DFT results

DFT (r2SCAN) predicts that BaMg2CrN4 (#31) has a G of 43.7 GPa, a tensile modulus of 115 GPa, a Poisson's ratio of 0.32, a crystal density of 4.28 g/cm^3, a hydrostatic bulk modulus of 101 GPa and a universal elastic anisotropy index of 1.2.
BEEF-vdW predicts that Ag2ZnGa (#65) has a lowest optical-branch frequency at the BZ center (negative for an imaginary mode) of -30.00 cm^-1.
DFT (PBEsol) gives NaSrCoH6 (F-43m) a bulk modulus B of 42 GPa.
hybrid DFT (HSE06) gives ZrGa2-type TiAl2 (+2.25% biaxial strain in the (100) plane, other dimensions held) a calculated VBM–CBM gap of 0.00 eV.